CaSr2As2 (#72), electrons as charge carriers by r²SCAN + spin-orbit coupling -> Seebeck coefficient at 900 K (doping 1e+18 per cm³) -684 μV/K, Seebeck coefficient at 900 K (doping 1e+19 per cm³) -488 μV/K, Seebeck coefficient at 900 K (doping 1e+20 per cm³) -302 μV/K, Seebeck coefficient at 900 K (doping 1e+21 per cm³) -149 μV/K
KReO4 (potassium perrhenate) (#88), electrons as charge carriers by r²SCAN + spin-orbit coupling -> Seebeck coefficient at 900 K (doping 1e+18 per cm³) -806 μV/K, Seebeck coefficient at 900 K (doping 1e+19 per cm³) -608 μV/K, Seebeck coefficient at 900 K (doping 1e+20 per cm³) -410 μV/K, Seebeck coefficient at 900 K (doping 1e+21 per cm³) -218 μV/K
ordered Sr0.5Ca0.5Te (#166), positive charge carriers (holes) by r²SCAN + spin-orbit coupling -> Seebeck coefficient at 900 K (doping 1e+18 per cm³) 606 μV/K, Seebeck coefficient at 900 K (doping 1e+19 per cm³) 408 μV/K, Seebeck coefficient at 900 K (doping 1e+20 per cm³) 219 μV/K, Seebeck coefficient at 900 K (doping 1e+21 per cm³) 77 μV/K
usovite (Al2MgCaBa2F14), positive charge carriers (holes) by HSE06 + spin-orbit coupling (remark: The holes are so heavy that they may hop rather than move in bands, which the calculation assumes) -> Seebeck coefficient at 900 K (doping 1e+18 per cm³) 838 μV/K, Seebeck coefficient at 900 K (doping 1e+19 per cm³) 640 μV/K, Seebeck coefficient at 900 K (doping 1e+20 per cm³) 441 μV/K, Seebeck coefficient at 900 K (doping 1e+21 per cm³) 241 μV/K